Simulation summary

r2SCAN+rVV10 predicts that a MoO3(100) [Pnma]/BiOF(001) [P4/nmm] junction has an interface separation energy of 0.275 J m⁻², a smallest cross-interface atomic separation of 3.03 Å and an interface dipole of 0.183 eV.

r2SCAN+rVV10 gives a CuGaSe2(110) [I-42d]/InGaP2(100) [P-4m2] [zincblende (110)] junction an interface separation energy of 1.46 J m⁻², a smallest cross-interface atomic separation of 2.22 Å and an interface dipole of -0.0493 eV.

r2SCAN+rVV10 predicts that a Ti2O(0001) [P-3m1]/LaSe(100) [Fm-3m] junction has an interface separation energy of 1.91 J m⁻², a smallest cross-interface atomic separation of 2.60 Å and a contact potential difference Φ(film) − Φ(substrate) of 2.41 eV.

r2SCAN+rVV10 gives a Nb(100) [Im-3m]/HfO2(100) [Pca2_1] junction (remark: this method failed a lab check: work of separation) an interface separation energy of 2.28 J m⁻².

r2SCAN+rVV10 gives a Ca4Sb2O(001) [I4/mmm]/PbSe(100) [Fm-3m] junction an interface separation energy of 0.615 J m⁻², a smallest cross-interface atomic separation of 2.92 Å and an interface dipole of -0.220 eV.

r2SCAN+rVV10 gives Fm-3m SrS(100) on P-4m2 AlGaAs2(100) [zincblende (110)] an interface separation energy of 0.445 J m⁻², a smallest cross-interface atomic separation of 2.33 Å and an interface dipole of -1.66 eV.

r2SCAN+rVV10 predicts that a TiPtSn(110) [F-43m]/Cu2GeS3(010) [Cc] junction has an interface separation energy of 1.77 J m⁻², a smallest cross-interface atomic separation of 2.38 Å and an interface dipole of -0.460 eV.

r2SCAN+rVV10 predicts that a Ge2Sb2Te5(0001) [P-3m1]/Ag3PS4(010) [Pmn2_1] junction has an interface separation energy of 0.295 J m⁻², a smallest cross-interface atomic separation of 2.95 Å and an interface dipole of -0.414 eV.

r2SCAN+rVV10 predicts that a MoO3(100) [Pnma]/ScNiSb(100) [F-43m] junction has an interface separation energy of 1.82 J m⁻², a smallest cross-interface atomic separation of 1.91 Å and an interface dipole of 2.85 eV.

r2SCAN+rVV10 predicts that Imma SiB3(100) on Fm-3m SrSe(100) has an interface separation energy of 1.06 J m⁻², a smallest cross-interface atomic separation of 2.22 Å and an interface dipole of 2.62 eV.

r2SCAN+rVV10 gives Tl(0001) on Al-terminated Ta2AlC(0001) a work of interfacial separation per unit area of 1.50 J m⁻², an adhesion energy Wad (capped at twice the metal's surface energy) of 0.94 J m⁻², an equilibrium wetting angle θeq of 0 degrees and an interfacial separation of 2.57 Å.

r2SCAN+rVV10 gives a Co(10-10) [P6_3/mmc]/YPt2(100) [Fd-3m] junction an interface separation energy of 3.36 J m⁻², a smallest cross-interface atomic separation of 2.41 Å and a contact potential difference Φ(film) − Φ(substrate) of 0.426 eV.

r2SCAN+rVV10 gives Pd(111) on LiCl(001) (remark: this method failed a lab check: a work of adhesion's change between two substrates) a work of interfacial separation per unit area of 0.61 J m⁻², an adhesion energy Wad (capped at twice the metal's surface energy) of 0.61 J m⁻² and an equilibrium wetting angle θeq of 133 degrees.

r2SCAN+rVV10 predicts that an YCu5(10-10) [P6/mmm]/HfO2(010) [Pbca] junction (remark: this method failed a lab check: work of separation) has an interface separation energy of 1.92 J m⁻².

r2SCAN+rVV10 predicts that a Pt(110) [Fm-3m]/ZrOS(110) [P2_13] junction (remark: this method failed a lab check: work of separation) has an interface separation energy of 2.04 J m⁻².

r2SCAN+rVV10 gives R-3m RbHoO2(0001) on I4/m Ba2CaWO6(101) an interface separation energy of 1.12 J m⁻², a smallest cross-interface atomic separation of 2.55 Å and an interface dipole of -2.06 eV.